RbYbInSe<sub>3</sub> (#63); r²SCAN+rVV10; ⟨V<sub>Bader</sub>⟩(Rb): 29.1 Å³; ⟨V<sub>Bader</sub>⟩(Yb): 16.7 Å³; ⟨V<sub>Bader</sub>⟩(In): 20.1 Å³; ⟨V<sub>Bader</sub>⟩(Se): 39.0 Å³
La<sub>2</sub>Sb (#139); r²SCAN+rVV10; La 5d PDOS per atom integrated over occupied states: 2.3; mean energy of the filled lanthanum 5d states measured from the Fermi level: -1.61 eV; La 4f PDOS per atom integrated over occupied states: 0.1; mean energy of the filled lanthanum 4f states measured from the Fermi level: -1.36 eV; Sb 5s PDOS per atom integrated over occupied states: 1.5; mean energy of the filled antimony 5s states measured from the Fermi level: -9.31 eV
La<sub>2</sub>Ti<sub>3</sub>VO<sub>10</sub> (#21); r²SCAN+U; La 5d PDOS per atom integrated over occupied states: 1.1; mean energy of the filled lanthanum 5d states measured from the Fermi level: -5.92 eV; La 4f PDOS per atom integrated over occupied states: 0.2; mean energy of the filled lanthanum 4f states measured from the Fermi level: -4.85 eV; Ti 3d PDOS per atom integrated over occupied states: 2.0; mean energy of the filled titanium 3d states measured from the Fermi level: -6.02 eV
BaHf(BO<sub>3</sub>)<sub>2</sub> (#167), electrons; HSE06 + SOC; maximum S²σ/τ at 300 K: 4.9 ×10¹⁰ W/(m K² s); maximum S²σ/τ at 600 K: 13 ×10¹⁰ W/(m K² s); maximum S²σ/τ at 900 K: 21 ×10¹⁰ W/(m K² s)
Zr4PtAg (P4/mmm); DFT-r2SCAN; B<sub>0</sub>: 125 GPa
Ca<sub>2</sub>Pd<sub>21</sub>Si<sub>6</sub> (#225); DFT-r2SCAN; modulus of elasticity in shear: 45.4 GPa; Young's modulus (Y): 124 GPa; Poisson's coefficient ν: 0.37; mass per unit volume: 9.19 g/cm^3; inverse volume compressibility: 157 GPa; universal elastic anisotropy (A<sub>U</sub>): 0.01
Pt2S3Te (P3m1), +1.5% biaxial strain in the (0001) plane; DFT (LDA); N(E) within ~0.2 eV of E<sub>F</sub>: 0.252 states/eV per atom
Sc3In5 (Cmmm); DFT-r2SCAN; NN Sc–In separation: 3.06 Å